r2SCAN+rVV10 predicts that GeNTe (Cm) has a volume of the unit cell (Z = 4) of 354.7 Å³.

LDA predicts that Pb2MgZnS4 (Pmm2, no. 25) has a volume of the unit cell of 164.8 Å³ and a number of atoms in the cell of 8.

EAM (force field) predicts that NiAl7 (Fmmm, no. 69) has a volume of the unit cell (Z = 4) of 511.6 Å³ and a volume per atom of 15.99 Å³.

PET-OMat-S (machine-learned potential) predicts that Hf2AlB6 (P6/mmm, no. 191) has a volume of the unit cell of 85.86 Å³ and a number of atoms in the cell of 9.

r2SCAN predicts that Y3Ga5TiO14 (P321, no. 150) has a volume of the unit cell (23 atoms) of 275.8 Å³ and a volume per atom of 11.99 Å³.

r2SCAN predicts that LaSc5Al4 (P4/mmm, no. 123) has a volume of the unit cell (Z = 1) of 214.8 Å³.

r2SCAN gives BaSc4RuIr3 (P4/nmm, no. 129) a volume of the unit cell of 368.3 Å³, a number of formula units Z of 2 and a volume per atom of 20.46 Å³.

PBEsol predicts that Ca3PBrCl2 (P4/mmm, no. 123) has a volume of the unit cell of 184.3 Å³ and a number of formula units Z of 1.

r2SCAN predicts that Cs2TlBiCl6 (Fm-3m, no. 225) has a volume of the unit cell of 1489 Å³ and a number of atoms in the cell of 40.

r2SCAN gives ZrTi3Cu4 (P4mm, no. 99) a volume of the unit cell of 119.4 Å³, a number of atoms in the cell of 8 and a volume per atom of 14.93 Å³.

GFN1-xTB (tight binding) predicts that GeSi8C (R3m, no. 160) has a volume of the unit cell (hexagonal axes) of 598.9 Å³ and a number of formula units Z of 3.

MS2 gives ScInSe2O8 (P-3m1, no. 164) a volume of the unit cell (12 atoms) of 205.7 Å³.

r2SCAN gives Y9Sn4Se10 (Cm, no. 8) a volume of the unit cell of 1219 Å³ and a number of formula units Z of 2.

r2SCAN+D4+SOC gives HgMg3SeTe3 (Amm2) a volume of the unit cell (16 atoms) of 507.7 Å³ and a volume per atom of 31.73 Å³.

PET-OMAD-S (machine-learned potential) predicts that PtSSe (I212121, no. 24) has a volume of the unit cell of 229.0 Å³ and a number of atoms in the cell of 12.

r2SCAN gives AuSnSb2 (Cmmm, no. 65) a volume of the unit cell (8 atoms) of 206.3 Å³.

r2SCAN+D4 predicts that wurtzite AlP (P63mc) has a volume of the unit cell of 81.50 Å³ and a number of formula units Z of 2.

PBE gives K2AuInI6 (P4/mmm) a volume of the unit cell (10 atoms) of 421.1 Å³ and a volume per atom of 42.11 Å³.

PET-OMat-S (machine-learned potential) predicts that Co5Al (P4/mmm) has a volume of the unit cell (Z = 1) of 67.77 Å³.

rVV10 gives Mg2Ga2S2Se3 (P-3m1, no. 164) a volume of the unit cell of 205.8 Å³ and a number of formula units Z of 1.

PBE predicts that Ge2SnN4 (Pm) has a volume of the unit cell (14 atoms) of 198.4 Å³ and a volume per atom of 14.17 Å³.

revPBE predicts that Zr3TiO8 (P-4m2, no. 115) has a volume of the unit cell of 137.7 Å³ and a number of formula units Z of 1.

r2SCAN+D4 predicts that AsTeCl (P3m1, no. 156) has a volume of the unit cell of 80.88 Å³, a number of atoms in the cell of 3 and a volume per atom of 26.96 Å³.

PET-OMat-S (machine-learned potential) gives Ti3PtZn2 (P4mm, no. 99) a volume of the unit cell of 95.36 Å³ and a number of atoms in the cell of 6.